{"formula": "monoclinic Zn₄Hg₄SeSTe₆", "sg": "Cm, No. 8", "xc": "r²SCAN", "unit-cell volume [Å³]": 958.9, "number of formula units Z": 2, "volume per atom [Å³]": 29.97}